In4PAsSb2 (space group Amm2, No. 38) by DFT (PBEsol) -> volume of the conventional unit cell 489.3 Å³, number of atoms in the cell 16
SrMnO3 (strontium manganite) (space group R-3c, No. 167) by AM05 (remark: not the ground state) -> volume of the conventional unit cell (hexagonal axes, Z = 6) 328.1 Å³
Sn6STe5 (space group P-3m1, No. 164) by PET-OMat-S (machine-learned potential) -> volume of the conventional unit cell (Z = 1) 376.5 Å³
Al3ZnPt4Y2 (space group P-4m2, No. 115) by SevenNet-0 (machine-learned potential) -> volume of the conventional unit cell 185.9 Å³, number of formula units Z 1
CdPdZr4 (space group P4/mmm, No. 123) by r2SCAN meta-GGA -> volume of the conventional unit cell (Z = 1) 127.7 Å³
K2Fr2Br3Cl (space group Pm, No. 6) by HSE06 hybrid DFT -> volume of the conventional unit cell 343.0 Å³, number of formula units Z 1, volume per atom 42.88 Å³
GaCdY3S7 (space group P63, No. 173) by DFT (PBEsol) -> volume of the conventional unit cell (24 atoms) 491.1 Å³, volume per atom 20.46 Å³
Ir3Cr (space group Pmmn, No. 59) by r2SCAN meta-GGA -> volume of the conventional unit cell 107.9 Å³, number of atoms in the cell 8, volume per atom 13.49 Å³